- CsInI₄ (Cmmm, No. 65): DFT (PBEsol) unit cell volume (12 atoms) 598.0 Å³, volume per atom 49.83 Å³
- Ni2GeO4 (Fd-3m): MACE-MPA-0 (machine-learned potential) conventional cell volume (Z = 8) 580.2 Å³, volume per atom 10.36 Å³